DFT results

## LaPt$_{2}$B (space group #180)
r2SCAN results
unscreened plasma energy of free electrons: 2.72 eV
least unscreened plasma energy over polarisations: 2.45 eV
lowest plasmon: 11.86 eV
sunlight absorbed by an opaque piece: 48 %
daylight through a 10 nm film: 29 %
width of hyperbolic range: 0.00 eV

## SrPt$_{3}$Bi$_{3}$ (space group #176)
r²SCAN+rVV10 results
unscreened plasma energy of free electrons: 3.04 eV
least unscreened plasma energy over polarisations: 2.20 eV
lowest plasmon: 11.55 eV
sunlight absorbed by an opaque piece: 47 %
daylight through a 10 nm film: 29 %
width of hyperbolic range: 0.00 eV